Cu2ZnSnSe3Te (space group Cm), As substituting for Te, 1 in 4; PET-MAD-S 1.6 (machine-learned potential); substitution energy E_sub: 0.56 eV
Fe₂Al₃Si (space group No. 227), Ge on the Al site (GeAl), 1 in 12; r2SCAN meta-GGA; substitution energy E_sub: 0.97 eV
ErAuCu₄ (space group No. 216), Hf on the Er site (HfEr), 1 in 4; DFT (PBEsol); substitution energy E_sub: 0.16 eV
Nb₄SnC₂P (space group No. 187), Al on the Sn site (AlSn), 1 in 4; HSE06 hybrid DFT (remark: doubtful: it includes the strain energy of another functional's geometry); substitution energy E_sub: -0.36 eV
CuBC₄N₄ (space group No. 215), Cl on the Cu site (ClCu), 1 in 4; r2SCAN meta-GGA; substitution energy E_sub: 3.34 eV
wurtz-kesterite Li₂ZnGeSe₄, S on the Se site (SSe) (site 3 of 4), 1 in 16; r2SCAN meta-GGA; substitution energy E_sub: -0.27 eV
Rh₃Ga₅ (space group No. 2), Al on the Ga site (AlGa) (site 2 of 5), 1 in 20; r2SCAN meta-GGA; substitution energy E_sub: -0.52 eV
Y₃Rh₃In₂ (space group No. 193), Ag on the In site (AgIn), 1 in 8; HSE06 hybrid DFT; substitution energy E_sub: 0.94 eV